Computed values

compound	symmetry	theory	unit cell volume [Å³]	number of formula units Z
Mn₃Al₂Ge₄O₁₄	P321	PBE+U	266.1	1